We ran r²SCAN on Ir4Sb4Se3Te in R3 and found that its cell volume V (hexagonal axes) is 746.5 Å³ and its number of formula units Z is 3.
We ran PET-OMat-S (machine-learned potential) on Nb4Si4TaTi3 in C2/m and found that its cell volume V is 387.2 Å³, its number of atoms in the cell is 24 and its volume per atom is 16.13 Å³.
When β-trilithium antimonide is calculated with HSE06, the cell volume V (16 atoms) is 276.3 Å³ and the volume per atom is 17.27 Å³.
We ran HSE06 on Ba2NaP2Rb in P-4m2 and found that its cell volume V is 215.1 Å³, its number of atoms in the cell is 6 and its volume per atom is 35.85 Å³.
When gadolinium oxide hydroxide (GdO(OH)) in P21/m is calculated with r²SCAN, the cell volume V (Z = 2) is 92.80 Å³.
We ran PET-OMat-S (machine-learned potential) on Cr2NbWN4 in P3m1 and found that its cell volume V is 92.46 Å³ and its number of atoms in the cell is 8.
We ran PET-OMat-S (machine-learned potential) on AlC2Cr4Pb in P-6m2 and found that its cell volume V (Z = 1) is 100.7 Å³ and its volume per atom is 12.59 Å³.
We ran r²SCAN on AlIn4N5 in Imm2 and found that its cell volume V is 288.4 Å³ and its number of formula units Z is 2.
We ran r²SCAN on DyGa5Rh in P4/mmm and found that its cell volume V (7 atoms) is 124.9 Å³.
When ordered W0.5Mo0.5O3 in Pmm2 is calculated with PBEsol, the cell volume V is 111.5 Å³ and the number of atoms in the cell is 8.
We ran r²SCAN on AsB2Sb in Cm and found that its cell volume V (24 atoms) is 381.1 Å³.
When Cs2HgTe2 in Ibam is calculated with r²SCAN+rVV10, the cell volume V is 902.4 Å³ and the number of atoms in the cell is 20.
We ran PBEsol on AsIn4NP2 in P3m1 and found that its cell volume V (8 atoms) is 187.2 Å³ and its volume per atom is 23.40 Å³.
We ran PBEsol on GeSSe in Cc and found that its cell volume V is 302.5 Å³ and its number of formula units Z is 4.
We ran HISS on BaCa2SrTe6Zn2 in Amm2 and found that its cell volume V is 790.3 Å³ and its number of formula units Z is 2.
When In7SnPb in P312 is calculated with PBEsol, the cell volume V is 236.4 Å³ and the number of atoms in the cell is 9.
When Au2CdI4 in I-42m is calculated with LDA+SOC, the cell volume V is 461.6 Å³, the number of formula units Z is 2 and the volume per atom is 32.97 Å³.
When Hg5S2SeTe2 in C2/m is calculated with r²SCAN+rVV10, the cell volume V is 482.3 Å³, the number of formula units Z is 2 and the volume per atom is 24.11 Å³.
When F6HoNaRb2 in I4/m is calculated with r²SCAN, the cell volume V (Z = 2) is 341.0 Å³ and the volume per atom is 17.05 Å³.
We ran rev-vdW-DF2 on SnZnO2 in R-3m and found that its cell volume V (hexagonal axes) is 370.5 Å³ and its number of formula units Z is 6.
When Fe2Pt3AuNi2 in Pmm2 is calculated with SevenNet-0 (machine-learned potential), the cell volume V is 110.2 Å³, the number of atoms in the cell is 8 and the volume per atom is 13.77 Å³.
When beta-PtO2 in Pnnm is calculated with r²SCAN, the cell volume V (6 atoms) is 64.26 Å³.
We ran r²SCAN on As2In3Sb in Pmn21 and found that its cell volume V is 367.7 Å³ and its number of atoms in the cell is 12.
We ran SevenNet-0 (machine-learned potential) on Al3BN4 in P-43m and found that its cell volume V (Z = 1) is 75.10 Å³ and its volume per atom is 9.387 Å³.